## Ti2SbTe2 (space group R-3m)
r²SCAN+rVV10 results
layer strain when freed: -0.2 %
layer spacing in the crystal: 9.87 Å
shortest contact between layers: 3.90 Å

## SnAsSe3 (space group P63mc)
r²SCAN+rVV10 results
layer strain when freed: -0.4 %
layer spacing in the crystal: 9.48 Å
shortest contact between layers: 3.64 Å

## nickel tin selenide Ni5SnSe2 (space group I4/mmm)
r²SCAN+rVV10 results
layer strain when freed: 0.0 %
layer spacing in the crystal: 9.07 Å
shortest contact between layers: 3.63 Å